Computed values

| compound | space group | case | method | result |
|---|---|---|---|---|
| Na2Sc24Sb6N21 | P-31m | face: (2 -1 7) | DFT (r2SCAN) | ⟨γ⟩_Wulff 0.73 J/m^2; fractional area of the dominant set of symmetry-equivalent faces on the Wulff polyhedron 51 %; equilibrium crystal shape (ECS) flatness 2.63; particle elongation (Gibbs–Wulff construction) 1; sphericity of the Wulff shape 0.73; formation energy E_f of 5 nm NPs -1.732 eV per atom |
| rhombohedral FeCo6 | R-3 | - | DFT (r2SCAN) | ⟨γ⟩_Wulff 2.50 J/m^2; equilibrium crystal shape (ECS) flatness 1.002; particle elongation (Gibbs–Wulff construction) 1; sphericity of the Wulff shape 0.95; formation energy E_f of 5 nm NPs 0.212 eV per atom |